Calculated properties

HSE predicts that NaGa<sub>3</sub>N<sub>3</sub>H (No. 156) has a volume of the conventional unit cell (Z = 3) of 279.8 Å³.